Calculated properties

Task: estimate the r2SCAN result for LaCoSb2 in P4/nmm.
Answer: total magnetic moment 0.00 μB/formula unit

Q: What does r2SCAN give for V4NiRh4 in I4/mmm?
A: The total magnetic moment is 0.00 μB/formula unit.

Task: estimate the r2SCAN result for Ti2Lu2O5Se2 in P3m1.
Answer: total magnetic moment 0.00 μB/formula unit

Q: What does RPBE give for wolframite nickel(II) tungstate (remark: in its own antiferromagnetic order)?
A: The total magnetic moment is 0.00 μB/formula unit.

Task: estimate the r2SCAN result for MgMn8Ta3 in P3m1 (remark: another spin order may be lower).
Answer: total magnetic moment 7.09 μB/formula unit

Task: estimate the r2SCAN result for FeBe31O32 in Fmm2 (remark: the magnetic order is undecided).
Answer: total magnetic moment 4.00 μB/formula unit

Q: What does r2SCAN give for Ni2FeV5 in P-4m2?
A: The total magnetic moment is 0.00 μB/formula unit.

Q: What does PBE+U give for Mn3LaSr2O9 in C2/m (remark: another spin order may be lower)?
A: The total magnetic moment is 10.01 μB/formula unit.

Task: estimate the PBE result for RuCr5B4 in P4/m.
Answer: total magnetic moment 0.00 μB/formula unit

Task: estimate the r2SCAN result for In2Sb4Te in R-3m.
Answer: total magnetic moment 0.00 μB/formula unit

Q: What does HSE06 give for In2CuNaS4 in I-4?
A: The total magnetic moment is 0.00 μB/formula unit.

Q: What does r2SCAN give for Li3MgZn in Cmcm?
A: The total magnetic moment is 0.00 μB/formula unit.

Q: What does r2SCAN give for Fe5Ge3 in Cmcm?
A: The total magnetic moment is 0.00 μB/formula unit.

Q: What does r2SCAN give for SrCaTiO4 in Ama2?
A: The total magnetic moment is 0.00 μB/formula unit.

Q: What does r²SCAN+U give for Cr2Cd2O7 in P-1?
A: The total magnetic moment is 2.00 μB/formula unit.

Task: estimate the r2SCAN result for PdNb2Ti3 in P4/mmm.
Answer: total magnetic moment 0.00 μB/formula unit

Q: What does r²SCAN+rVV10 give for In2AgS3Cl in R-3m?
A: The total magnetic moment is 0.00 μB/formula unit.

Q: What does r2SCAN give for Ti3MoC4 in Cmmm?
A: The total magnetic moment is 0.00 μB/formula unit.

Q: What does LDA give for Rb3FeH6 in Fm-3m (remark: another spin order may be lower)?
A: The total magnetic moment is 1.0 μB/formula unit.

Task: estimate the r²SCAN+rVV10 result for PtBaAs2 in Cmcm.
Answer: total magnetic moment 0.00 μB/formula unit

Task: estimate the PBE result for γ′-PdFe3N.
Answer: total magnetic moment 8.30 μB/formula unit

Task: estimate the r2SCAN result for Zr8O3N6 in R-3m.
Answer: total magnetic moment 0.00 μB/formula unit

Task: estimate the LAK result for Sn2CoMn in Fm-3m (remark: not the ground state).
Answer: total magnetic moment 4.34 μB/formula unit

Q: What does PBEsol give for Sn2Ce3Ca3 in Pmmm (remark: another spin order may be lower)?
A: The total magnetic moment is 3.52 μB/formula unit.